Ge₂SnS₂Te in P3m1 by PET-OMAD-S (machine-learned potential) → volume of the unit cell 138.2 Å³, number of formula units Z 1
zinc blende CdSe in F4̄3m by r²SCAN+rVV10 → volume of the unit cell 227.1 Å³, number of atoms in the cell 8
Eu₂FeH₆ in Fm3̄m by r2SCAN → unit-cell volume 383.4 Å³, number of atoms in the cell 36, volume per atom 10.65 Å³
Sr₂NpO₄ in Pbam by r²SCAN+U → unit cell volume 228.9 Å³, number of atoms in the cell 14, volume per atom 16.35 Å³
BaPt(BO3)2 in R-3 by r²SCAN+rVV10 → cell volume (hexagonal axes) 371.4 Å³, number of atoms in the cell 30
MgBeZn₂S₄ in R3m by PET-OMAD-S (machine-learned potential) → unit cell volume (hexagonal axes) 449.2 Å³, number of atoms in the cell 24
Li₂CO₃ in Imm2 by r²SCAN+rVV10 → unit-cell volume (Z = 2) 115.1 Å³, volume per atom 9.590 Å³
Al₂SnSi₃O₁₁ in P1 by r²SCAN+D3(BJ) → volume of the conventional unit cell (Z = 1) 224.9 Å³
CuSiP₂ in I4̄2d by r2SCAN → volume of the conventional unit cell 283.7 Å³, number of atoms in the cell 16
BVO₄ in I4̄ by r2SCAN → volume of the unit cell (12 atoms) 168.0 Å³
Sn₂GeSi₅ in Cmm2 by PET-OMAD-S (machine-learned potential) → conventional cell volume 376.4 Å³, number of formula units Z 2
Cs₂RbAgF₄ in Immm by PET-MAD-S 1.6 (machine-learned potential) → unit cell volume 367.9 Å³, number of formula units Z 2, volume per atom 22.99 Å³
Sn₂ZrTiO₆ in I4mm by PBEsol → unit cell volume 268.4 Å³, number of formula units Z 2
V₂MnFe in P4/mmm by PBEsol → cell volume V (4 atoms) 45.56 Å³
Rb₃Sr₂TaO₆ in C2/m by r2SCAN → unit cell volume 417.8 Å³, number of atoms in the cell 24
TaIrPtAl in R3m by PBEsol → volume of the unit cell (hexagonal axes, Z = 3) 185.1 Å³
Cd₄HgSe₅ in R3m by Stillinger-Weber (force field) → unit-cell volume (hexagonal axes) 833.2 Å³, number of formula units Z 3
Co2CuAl in P-6m2 by MACE-MPA-0 (machine-learned potential) → conventional cell volume 46.96 Å³, number of formula units Z 1, volume per atom 11.74 Å³
BeCu₂GeTe₄ in I4̄ by r2SCAN → volume of the unit cell (16 atoms) 410.0 Å³
LaBeGe in P6₃/mmc by r2SCAN → unit cell volume 125.9 Å³, number of formula units Z 2
GdYAg₂O₄ in P3̄m1 by r2SCAN → conventional cell volume (8 atoms) 134.8 Å³, volume per atom 16.85 Å³
ordered K₀.₅Na₀.₅AlSi in P4mm by r2SCAN → unit cell volume (6 atoms) 139.7 Å³
Mg₂Pt in I4/mcm by BEEF-vdW → unit-cell volume (12 atoms) 232.5 Å³, volume per atom 19.38 Å³
Be5Si2N6 in C222 by HSE06 → unit cell volume (26 atoms) 195.3 Å³
LiLu₂TaO₆ in Pmn2₁ by r2SCAN → cell volume (Z = 2) 255.4 Å³, volume per atom 12.77 Å³
ferroelectric orthorhombic HfO₂ by r2SCAN → volume of the conventional unit cell (12 atoms) 133.5 Å³
TaNbPdS₆ in Cm by r²SCAN+D3(BJ) → unit-cell volume (Z = 2) 347.8 Å³, volume per atom 19.32 Å³
SiGe5 in I-4m2 by PBEsol → unit-cell volume 267.0 Å³, number of atoms in the cell 12
Ti₈Fe₆IrPt in I4/mmm by PBEsol → conventional cell volume (32 atoms) 417.4 Å³, volume per atom 13.04 Å³
Mn5Si2P in I4/mcm by r2SCAN → cell volume V (Z = 4) 404.8 Å³
ordered Ga₁.₅Al₀.₅BN₃ in Cm by MACE-MPA-0 (machine-learned potential) → conventional cell volume 227.7 Å³, number of atoms in the cell 24
CuIrS2 in R-3m by PBEsol → unit cell volume (hexagonal axes) 216.7 Å³, number of formula units Z 3